rhombohedral Tl3BiPu3Se8 (R-3m, rhombohedral) was studied in r2SCAN+rVV10, where its Tl 6s projected DOS at the Fermi level (states/eV per Tl atom) equals 0.005, its Tl 6p projected DOS at the Fermi level (states/eV per Tl atom) equals 0.015, its Bi 6s projected DOS at the Fermi level (states/eV per Bi atom) equals 0.00, its Bi 6p projected DOS at the Fermi level (states/eV per Bi atom) equals 0.008, its Pu 6d projected DOS at the Fermi level (states/eV per Pu atom) equals 0.085 and its Pu 5f projected DOS at the Fermi level (states/eV per Pu atom) equals 3.42.